- ScAgO2 in R3m: DFT (PBEsol) unit cell volume (hexagonal axes) 154.7 Å³, number of atoms in the cell 12, volume per atom 12.89 Å³
- Fe5CoPd2Pt2 in Pmm2: EAM (force field) unit cell volume 127.0 Å³, number of atoms in the cell 10
- Ta2CrIr in P4/mmm: DFT (PBEsol) unit cell volume (Z = 1) 60.42 Å³, volume per atom 15.11 Å³
- BaSrAg2S2F2 in P4mm: DFT (r2SCAN) cell volume V 159.8 Å³, number of formula units Z 1
- KNaPH in P3m1: DFT (r2SCAN) unit-cell volume (4 atoms) 91.95 Å³, volume per atom 22.99 Å³
- NaLaZr2O6 in Cmmm: DFT (r2SCAN) cell volume 272.6 Å³, number of formula units Z 2
- Be2PbZnTe4 in P3m1: PBEsol+U unit cell volume (8 atoms) 225.2 Å³
- AcCrHO2 in P42/mnm: r2SCAN+rVV10 conventional cell volume (20 atoms) 246.6 Å³
- B1 ZrN: DFT (r2SCAN) unit cell volume 96.48 Å³, number of atoms in the cell 8, volume per atom 12.06 Å³
- Ag2GeSeS2 in Cmc21: DFT (r2SCAN) cell volume 565.2 Å³, number of formula units Z 4
- NaHgH3 in Pm-3m: DFT (PBEsol) unit cell volume (Z = 1) 61.07 Å³
- CsTiI3 in P63/mmc: DFT (PBEsol) cell volume V (Z = 2) 365.9 Å³
- Cd2Hg2S3Se in P3m1: DFT (PBE) unit cell volume 219.1 Å³, number of formula units Z 1
- CdHg2Zn2Te5 in C2: r2SCAN+D4 volume of the conventional unit cell 640.3 Å³, number of formula units Z 2, volume per atom 32.02 Å³
- CuZnAuSiTeSe2S in P21: DFT (r2SCAN) unit cell volume 374.7 Å³, number of formula units Z 2, volume per atom 23.42 Å³
- Mg5Zn(NO3)(OH)7F4 in P21: DFT (r2SCAN) cell volume V 544.3 Å³, number of formula units Z 2
- Nb2C in P-3m1: DFT (PBEsol) volume of the unit cell 41.46 Å³, number of formula units Z 1, volume per atom 13.82 Å³
- MnS2 in Pa-3: SevenNet-0 (machine-learned potential) volume of the conventional unit cell (12 atoms) 168.5 Å³
- RbNa2Ag3P2 in C2/m: DFT (r2SCAN) unit cell volume (16 atoms) 379.4 Å³
- Y3MgPt8 in R3m: DFT (r2SCAN) volume of the unit cell (hexagonal axes, Z = 3) 659.2 Å³, volume per atom 18.31 Å³
- Rb3Sr2RuO6 in C2/m: DFT (r2SCAN) conventional cell volume 409.9 Å³, number of atoms in the cell 24
- A15 Mo3Ga in Pm-3n: PET-OMat (a learned potential that was trained on PBE), at its own relaxed structure and not DFT's unit-cell volume 121.9 Å³, number of formula units Z 2
- Ga3N2As in R32: r2SCAN+rVV10 volume of the conventional unit cell (hexagonal axes, 36 atoms) 735.5 Å³
- Li2Fe4S7 in P1: DFT (r2SCAN) volume of the unit cell (Z = 1) 266.2 Å³, volume per atom 20.48 Å³